compound  symmetry  functional  electronic specific-heat coefficient γ [mJ/(mol K²)]
Sc2MnCuGe4  Amm2, orthorhombic  PBEsol+DMFT  27.344